Ti2RuOs (Fm-3m), (110) surface
functional: RPBE
energy of adsorption of CO (GGA-RPBE): -2.19 eV